Simulation summary

1. InF₃ (indium(III) fluoride) [R-3c, No. 167], Al dopant on an In site, growth conditions most conducive to defect formation: r2SCAN with HSE06 band edges ΔE_f(q = +1) with the Fermi energy at the VBM -1.85 eV, ΔE_f(q = 0) with the Fermi energy at the VBM 0.14 eV
2. Ge₂MgO₅ [P-1, No. 2], N dopant on an O site, Wyckoff 2i, x = 0.41, y = 0.2, z = 0.0, growth conditions giving the defect its lowest formation energy: r2SCAN with HSE06 band edges ΔE_f(q = +1) with the Fermi energy at the VBM 0.91 eV, ΔE_f(q = 0) with the Fermi energy at the VBM 2.64 eV, ΔE_f(q = -1) with the Fermi energy at the VBM 5.19 eV
3. Ba₂AlNbO₆ (barium aluminum niobate) [Fm-3m, No. 225], Ba-site vacancy, growth conditions most conducive to defect formation: r2SCAN with HSE06 band edges (remark: further charges may be stable) ΔE_f(q = +2) with the Fermi energy at the VBM 4.08 eV, ΔE_f(q = 0) with the Fermi energy at the VBM 5.50 eV, ΔE_f(q = -1) with the Fermi energy at the VBM 5.62 eV, ΔE_f(q = -2) with the Fermi energy at the VBM 6.21 eV
4. AlGaS₄Sr [P4/nbm, No. 125], La dopant on a Sr site, growth conditions most conducive to defect formation: r2SCAN with HSE06 band edges (remark: further charges may be stable) ΔE_f(q = +1) with the Fermi energy at the VBM -2.13 eV, ΔE_f(q = -1) with the Fermi energy at the VBM 5.06 eV
5. stibnite-type BiSbSe₃, Bi-site vacancy, growth conditions most conducive to defect formation: r2SCAN+rVV10 with HSE06 band edges (remark: further charges may be stable) ΔE_f(q = +1) with the Fermi energy at the VBM 0.36 eV, ΔE_f(q = 0) with the Fermi energy at the VBM 1.54 eV, ΔE_f(q = -1) with the Fermi energy at the VBM 1.78 eV, ΔE_f(q = -2) with the Fermi energy at the VBM 2.76 eV, ΔE_f(q = -3) with the Fermi energy at the VBM 3.04 eV
6. Ga4GeSb2Te [I-42m], N on Te's site, in the growth that favours it most: r2SCAN+rVV10 with HSE06 band edges ΔE_f(q = 0) with the Fermi energy at the VBM 2.76 eV, ΔE_f(q = -1) with the Fermi energy at the VBM 2.77 eV
7. hexagonal yttria [P-3m1, No. 164], Mg dopant on an Y site, growth conditions most conducive to defect formation: r2SCAN with HSE06 band edges (remark: further charges may be stable) ΔE_f(q = +1) with the Fermi energy at the VBM 1.54 eV, ΔE_f(q = 0) with the Fermi energy at the VBM 1.85 eV, ΔE_f(q = -1) with the Fermi energy at the VBM 2.86 eV
8. In3AlP4 [P-43m], interstitial P, in the growth that favours it most: r2SCAN with HSE06 band edges ΔE_f(q = -1) with the Fermi energy at the VBM 4.41 eV
9. Li₂GeO₃ (lithium metagermanate) [Cmc2₁, No. 36], N dopant on an O site, Wyck. 4a, frac. coords. 0 0.37 0.86, most defect-favoring growth limit: r2SCAN with HSE06 band edges (remark: further charges may be stable) ΔE_f(q = 0) with the Fermi energy at the VBM 2.64 eV, ΔE_f(q = -1) with the Fermi energy at the VBM 5.09 eV
10. Cs₂GeCl₆ (cesium hexachlorogermanate) [Fm-3m, No. 225], O dopant on a Cl site, growth conditions most conducive to defect formation: r2SCAN+rVV10 with HSE06 band edges ΔE_f(q = +1) with the Fermi energy at the VBM 0.85 eV, ΔE_f(q = 0) with the Fermi energy at the VBM 2.45 eV, ΔE_f(q = -1) with the Fermi energy at the VBM 4.84 eV
11. cubic diamond (carbon), Li interstitial, growth conditions most conducive to defect formation: r2SCAN with HSE06 band edges (remark: further charges may be stable) ΔE_f(q = +1) with the Fermi energy at the VBM 4.27 eV, ΔE_f(q = 0) with the Fermi energy at the VBM 8.86 eV
12. CdCsErTe₃ [Cmcm, No. 63], Zr dopant on an Er site, growth conditions most conducive to defect formation: r2SCAN+rVV10 with HSE06 band edges ΔE_f(q = +1) with the Fermi energy at the VBM -0.56 eV, ΔE_f(q = 0) with the Fermi energy at the VBM 0.57 eV, ΔE_f(q = -1) with the Fermi energy at the VBM 2.47 eV
13. BN₃Sr₃ [P4/mmm, No. 123], Sr-site vacancy, Wyckoff site 2h, x = 0.5, y = 0.5, z = 0.29, growth conditions giving the lowest defect formation energy: r2SCAN with HSE06 band edges ΔE_f(q = 0) with the Fermi energy at the VBM 3.20 eV, ΔE_f(q = -1) with the Fermi energy at the VBM 3.23 eV, ΔE_f(q = -2) with the Fermi energy at the VBM 3.35 eV
14. majindeite (Mg₂Mo₃O₈), Al dopant on a Mg site, 2b site at fractional coordinates 1/3, 2/3, 0, optimal growth conditions for forming this defect: r2SCAN with HSE06 band edges (remark: further charges may be stable) ΔE_f(q = +1) with the Fermi energy at the VBM -1.08 eV
15. AgInSSe [Cc, No. 9], N dopant on a S site, growth conditions most conducive to defect formation: r2SCAN+rVV10 with HSE06 band edges ΔE_f(q = +1) with the Fermi energy at the VBM 4.27 eV, ΔE_f(q = 0) with the Fermi energy at the VBM 3.53 eV, ΔE_f(q = -1) with the Fermi energy at the VBM 4.07 eV
16. tetragonal garnet calcium metagermanate, native O interstitial, growth conditions most conducive to defect formation: r2SCAN with HSE06 band edges ΔE_f(q = +2) with the Fermi energy at the VBM 1.56 eV, ΔE_f(q = +1) with the Fermi energy at the VBM 1.63 eV, ΔE_f(q = 0) with the Fermi energy at the VBM 2.92 eV, ΔE_f(q = -1) with the Fermi energy at the VBM 6.20 eV, ΔE_f(q = -2) with the Fermi energy at the VBM 9.07 eV